Simulation summary

HSE06 run on hexagonal Gd6CoTe2 (P-62m, hexagonal), -1% strain applied along the [0001] axis (remark: doubtful) finished: net magnetization = 5.1 μB per atom
r2SCAN+rVV10 run on Mg5P2Te2 (P-3m1) finished: net magnetization = 0.0 μB per atom
r2SCAN run on tetragonal Sr2YFe3O8 (P4/mmm, tetragonal) finished: net magnetization = 0.0 μB per atom
r2SCAN run on monoclinic Y6RhSe5 (C2/m, monoclinic) finished: net magnetization = 0.0 μB per atom
r2SCAN run on ZrTiB4 (P6/mmm) finished: net magnetization = 0.0 μB per atom
r2SCAN run on tetragonal CaRhSb2 (P4/nmm, tetragonal) finished: net magnetization = 0.1 μB per atom
r2SCAN run on orthorhombic TiCoNi2 (Amm2, orthorhombic) finished: net magnetization = 0.2 μB per atom
r2SCAN run on tetragonal MnPdNiGa (I-4m2, tetragonal) finished: net magnetization = 1.1 μB per atom
r2SCAN+rVV10 run on triclinic SiO2 (P-1, triclinic) finished: net magnetization = 0.0 μB per atom
LDA run on cubic FeF3 (Pm-3m, cubic), ↑↓↑↓ spin order finished: net magnetization = 0.0 μB per atom
r2SCAN+rVV10 run on ScAlCO (P63mc) finished: net magnetization = 0.0 μB per atom
HSE06 run on Ag2B2Se3S (C2) finished: net magnetization = 0.0 μB per atom
r2SCAN run on VFe4Ir (F-43m) finished: net magnetization = 1.4 μB per atom
HSE12 run on cubic PtMn (Pm-3m, cubic), in the NiMn lattice finished: net magnetization = 2.4 μB per atom
r2SCAN run on tetragonal Ce2Ni3CuSi4 (P-4m2, tetragonal) finished: net magnetization = 0.0 μB per atom
r2SCAN+U run on monoclinic Sr2NpO5 (C2/c, monoclinic) finished: net magnetization = 0.0 μB per atom
r2SCAN+U run on CdMnTeO6 (P-31c) finished: net magnetization = 0.3 μB per atom
r2SCAN run on cubic V4Ni2N (Fd-3m, cubic) finished: net magnetization = 0.0 μB per atom
vdW-DF3-opt2 run on tetragonal Cd2SiTe4 (I-4, tetragonal) finished: net magnetization = 0.0 μB per atom
r2SCAN+U run on monoclinic PbCuAs2O7 (P2_1/c, monoclinic) finished: net magnetization = 0.0 μB per atom
r2SCAN run on La2MgC4 (P4/mbm) finished: net magnetization = 0.0 μB per atom
r2SCAN run on tetragonal Nb8Mn (I4/mmm, tetragonal) finished: net magnetization = 0.2 μB per atom
r2SCAN run on tetragonal Cr8Ru (I4/mmm, tetragonal) finished: net magnetization = 0.0 μB per atom
r2SCAN run on trigonal Fe5Sn (P-3m1, trigonal) finished: net magnetization = 2.2 μB per atom